We ran r2SCAN on CaLaPdZn2 (space group Imm2) (+1.2% biaxial strain in the (100) plane) and found that its theoretical E$_{gap}$ is 0.00 eV. When PaPuVO$_6$ (protactinium plutonium vanadium oxide) (space group P$\bar{3}$1c, no. 163) is calculated with r2SCAN, the conduction-band effective mass is 4.30 m₀. We ran r2SCAN on Y$_2$NiC$_4$ (yttrium nickel carbide) (space group Ibam, no. 72) and found that its intraband plasma frequency is 2.66 eV, its Fermi-surface rms average of v$_F$ is 4.17 ×10⁵ m/s, its ρ·λ is 30.9 ×10⁻¹⁶ Ω m², its min. plasma freq. is 1.91 eV, its maximum plasma frequency is 2.99 eV and its resistivity scaling figure of merit ρλ for the best axis is 26.3 ×10⁻¹⁶ Ω m². We ran r2SCAN on intermetallic Hf$_3$Mn$_2$Cu (space group P4/mmm, no. 123) and found that its DOS at the Fermi level is 0.90 per eV per atom. When free carriers (electrons) in CsSnSe$_3$ (cesium tin selenide) (space group P$\bar{1}$, no. 2) is calculated with HSE06 + spin-orbit coupling, the maximum PF/τ at 300 K with a Seebeck coefficient of at least 100 μV/K in magnitude is 4.8 ×10¹⁰ W/(m K² s). We ran r2SCAN+rVV10 on the (01-12) surface of Rb4CdBr6 (space group R-3c) (ending in Br over 2 Rb and, on the other side, ending in Br over Rb) and found that its mean E$_{surf}$ is 0.29 J m-2, its height of occupied surface states above the valence-band maximum (VBM) is 0.71 eV and its tensile surface stress averaged over both faces and all in-plane directions is 0.1 N/m. When K2PtCl6-type (NH$_4$)$_2$ReBr$_6$ is calculated with r2SCAN+rVV10, the conduction-band effective mass is 1.40 m₀. We ran r2SCAN on LaFe$_2$B$_2$ (lanthanum iron boride) (space group I4/mmm, no. 139) and found that its interband contribution to ε$_2$ at 3 eV is 15 and its interband contribution to ε$_2$ at 5 eV is 7.1. When C8H22N2O20 (space group P-1) (at 1.5 GPa) is calculated with rVV10 (remark: doubtful: the cell's symmetry or starting geometry may have kept it from a lower structure), the orientationally averaged effective hole mass (harmonic average) is 3.021 m₀. We ran r2SCAN+rVV10 and HSE06 on CoC4N2H4Cl2 (space group Cmmm) (remark: has imaginary modes) and found that its ω$_{LO}$,max is 3232 cm^-1. We ran r2SCAN on intermetallic Mg$_2$ZrPt$_5$ (space group I4/mmm, no. 139) and found that its unscreened free-carrier plasma energy ħω_p is 4.27 eV, its unscreened plasma energy (minimum over polarisation directions) is 4.13 eV, its lowest volume plasmon energy E$_p$ is 22.03 eV, its fraction of incident sunlight absorbed by an opaque specimen is 44 %, its VLT (10 nm film) is 14 % and its spectral width of the hyperbolic regime is 0.00 eV. When intermetallic Fe$_8$Ga (space group I4/mmm, no. 139) is calculated with PBEsol+DMFT, the largest screened d-shell local moment in the paramagnetic phase is 2.052 μB and the largest instantaneous d-shell magnetic moment is 2.488 μB. When a Ge atom occupying an Al lattice site (Ge$_{Al}$) (8-fold site) in intermetallic HfNi$_4$Al$_3$ (space group R$\bar{3}$m, no. 166) (1 in every 12 substituted) is calculated with MACE-MPA-0 (machine-learned potential), the ΔE$_{sub}$ is 1.07 eV. When intermetallic ZrTi$_2$Ru (space group P4/mmm, no. 123) is calculated with r2SCAN+rVV10, the atomic volume is 17.0 Å³ per atom. When K2MgP2S6 (space group P21/c) is calculated with r2SCAN+rVV10, the convex hull distance ΔE$_{hull}$ is 0.0 meV per atom, the E$_{coh}$ is 3.69 eV atom⁻¹ and the mass density is 2.22 g/cm³. We ran r2SCAN+rVV10 on the (121) surface of Ag$_2$PbTeS$_2$ (space group Imm2, no. 44) and found that its surface energy per unit area is 0.36 J m-2. When the (101) surface of Sr$_2$Ca$_2$MnTiGe$_2$O$_{12}$ (space group P1, no. 1) is calculated with r2SCAN, the surface energy per unit area is 1.29 J m-2. We ran r2SCAN shifted to the HSE06 gap on SrNb(PO$_4$)$_2$ (space group C2/m, no. 12) and found that its RI (long-wavelength limit) is 1.74, its optical dielectric constant is 3.02, its refractive index at a wavelength of 589 nm is 1.78, its optical anisotropy Δn in the long-wavelength limit is 0.061, its birefringence Δn at 589 nm is 0.076 and its energy at which direct absorption first reaches 1 per micrometre is 2.44 eV. When NiCoO$_2$ (nickel cobalt oxide) (space group R$\bar{3}$m, no. 166) (+2.4% (0001) biaxial strain) is calculated with optB88-vdW, the average DOS within approximately ±0.2 eV of the Fermi level is 0.400 states/eV per atom, the Fermi velocity averaged over the Fermi surface is 2.367 10⁵ m/s, the strain-induced change in total energy is 10.02 meV per atom and the average in-plane stress (tensile positive) is 6.920 GPa. We ran r2SCAN+rVV10 on RbLi2AcBr6 (space group R-3) and found that its electron eff. mass (ab plane) is 0.44 m₀ and its electron effective mass along c is 0.49 m₀. We ran r2SCAN on intermetallic Fe$_2$Ni$_2$Ir (space group C2/m, no. 12) and found that its size of the spin moment per iron atom with spin-orbit interaction included is 3.12 μB, its size of the spin moment per nickel atom with spin-orbit interaction included is 0.79 μB, its size of the spin moment per iridium atom with spin-orbit interaction included is 0.71 μB and its total spin magnetization with SOC is 8.19 μB per formula unit. We ran r2SCAN+rVV10 on a-H$_{33}$N$_{23}$Si$_{44}$ (ρ = 2.154 g/cm³) (remark: a learned potential made the glass) and found that its modulus of elasticity is 89.976 GPa, its average CN is 3.630, its average bond length is 1.967 Å, its formation energy per atom is -0.342 eV atom⁻¹ and its pressure P is 1.105 GPa. We ran r2SCAN on Sc$_4$HfN$_5$ (scandium hafnium nitride) (space group I4/m, no. 87) and found that its electrical resistivity of a square nanowire 8 nm wide at 300 K (r2SCAN) is 27.3 micro-ohm cm. When intermetallic CoCu$_5$ (space group Cmmm, no. 65) is calculated with r2SCAN, the average DOS within approximately ±0.2 eV of the Fermi level is 0.346 states/eV per atom, the spin polarization ratio near the Fermi energy is -19.82 % and the maximum spin magnetic moment on a single atom is 1.839 μB. When an Au atom occupying a Pt lattice site (Au$_{Pt}$) (8-fold site) in intermetallic LaPt$_4$Ga$_6$ (space group P$\bar{6}$m2, no. 187) (1 in every 12 substituted) is calculated with MACE-MPA-0 (machine-learned potential), the ΔE$_{sub}$ is 0.93 eV. When serrabrancaite (MnPO$_4$·H$_2$O) is calculated with r2SCAN+U, the Curie-Weiss temperature θ$_{CW}$ is -12 K. When intermetallic BaAu$_3$Ga$_4$ (space group P4/mmm, no. 123) is calculated with r2SCAN, the formation energy from the elements is -0.49 eV atom⁻¹. We ran r2SCAN on PbSO4 (space group Pnma) and found that its effective mass of holes in the c direction is 1.7 m₀, its hole effective mass along a is 2.2 m₀ and its effective hole mass parallel to b is 4.0 m₀. We ran HSE06 on intermetallic WIr$_2$Ga (space group P4/mmm, no. 123) and found that its average DOS within approximately ±0.2 eV of the Fermi level is 0.249 states/eV per atom and its Fermi velocity averaged over the Fermi surface is 8.726 10⁵ m/s. We ran AM05 on La$_2$PtS (lanthanum platinum sulfide) (space group R$\bar{3}$m, no. 166) (fixed La$_2$PtSe cell) and found that its average DOS within approximately ±0.2 eV of the Fermi level is 0.686 states/eV per atom and its Fermi velocity averaged over the Fermi surface is 2.533 10⁵ m/s. When intermetallic Ti$_8$Al$_3$ (space group C2/m, no. 12) is calculated with r2SCAN, the shear elastic modulus is 64.0 GPa, the modulus of elasticity is 161 GPa, the transverse contraction ratio is 0.26, the mass density is 4.18 g/cm³, the bulk modulus is 111 GPa and the universal elastic anisotropy index is 1.4. We ran the study of a defect (r2SCAN, against HSE06's band edges) on a Na atom occupying a La lattice site (Na$_{La}$) in La$_3$SnO$_6$ (lanthanum tin oxide) (space group R$\bar{3}$, no. 148) and found that its defect formation energy at mid-gap under the most favorable growth conditions is -0.67 eV and its defect formation energy E$_f$ (most stable site, E$_F$ at mid-gap, growth conditions favoring the defect) is -0.67 eV.